With GGA-PBE, we obtain for orthorhombic RhPS (Pmn21) a unit cell volume (6 atoms) of 94.44 Å³. With r²SCAN, we obtain for tetragonal LiMg3W2Pd18 (I4mm) a unit cell volume of 718.6 Å³, a number of atoms in the cell of 48 and a volume per atom of 14.97 Å³. Calculations on trigonal BaSi2 with GGA-PBEsol yield a unit cell volume (3 atoms) of 73.27 Å³. With HSE, we obtain for rhombohedral Pb4ZnS2Se3 (R-3m) a unit cell volume (hexagonal axes) of 779.4 Å³ and a number of atoms in the cell of 30. Calculations on orthorhombic ordered InAs0.5Sb0.5 (Pmn21) with PET-OMat-S (machine-learned potential) yield a unit cell volume of 263.5 Å³ and a number of atoms in the cell of 8. Calculations on monoclinic Ba4Sr3Ca2 (C2/m) with PET-MAD-S 1.6 (machine-learned potential) yield a unit cell volume of 1001 Å³ and a number of atoms in the cell of 18. Calculations on monoclinic Sr2Mn(PO4)(P2O7) (P21/c) with r²SCAN+U yield a unit cell volume of 861.6 Å³ and a number of formula units Z of 4. Calculations on orthorhombic MgPb3Se3Te (Pmm2) with MACE-MPA-0 (machine-learned potential) yield a unit cell volume (Z = 1) of 235.0 Å³. Calculations on tetragonal CuO (I4/m) with r²SCAN yield a unit cell volume (16 atoms) of 180.6 Å³. With r²SCAN+rVV10, we obtain for Eu4P2O (I4/mmm) a unit cell volume of 336.3 Å³ and a number of formula units Z of 2. Calculations on monoclinic Cd3AsBr3 (Pm) with OFR2 yield a unit cell volume of 221.5 Å³ and a number of formula units Z of 1. Calculations on triclinic Al2In4SbAs4P (P1) with GGA-PBEsol yield a unit cell volume of 320.7 Å³ and a number of atoms in the cell of 12. Calculations on Au5In2 (C2/c) with GGA-PBEsol yield a unit cell volume of 507.7 Å³, a number of atoms in the cell of 28 and a volume per atom of 18.13 Å³. Calculations on rhombohedral MgB2C2 (R-3c) with r²SCAN yield a unit cell volume (hexagonal axes, 90 atoms) of 852.3 Å³. With r²SCANh, we obtain for orthorhombic Al4Si3O12 (I222) a unit cell volume of 682.5 Å³ and a number of formula units Z of 4. Calculations on tetragonal SrNi2Ga2 (P4/nmm) with r²SCAN yield a unit cell volume (10 atoms) of 176.1 Å³. Calculations on Sc2GaN3 (I4/mmm) with GGA-PBEsol yield a unit cell volume (12 atoms) of 128.0 Å³. With r²SCAN, we obtain for Si2SnGe (Fmm2) a unit cell volume of 406.9 Å³ and a number of formula units Z of 4. With vdW-DF-cx, we obtain for tetragonal Pb4Ga4GeS12 (P-421c) a unit cell volume of 970.2 Å³ and a number of atoms in the cell of 42. With rev-vdW-DF2, we obtain for triclinic IBrCl2 (P-1) a unit cell volume of 253.3 Å³ and a number of atoms in the cell of 8. Calculations on monoclinic Ge2Si (C2/m) with GFN1-xTB (tight binding) yield a unit cell volume (Z = 4) of 282.3 Å³ and a volume per atom of 23.53 Å³. Calculations on orthorhombic ScInCdSe3 (Cmcm) with GGA-PBEsol yield a unit cell volume of 590.8 Å³ and a number of formula units Z of 4. With GGA-PBEsol, we obtain for CaAuP (Amm2) a unit cell volume of 123.1 Å³ and a number of atoms in the cell of 6. With PET-OMat-S (machine-learned potential), we obtain for cubic MoRu2Al (Fm-3m) a unit cell volume (16 atoms) of 228.0 Å³.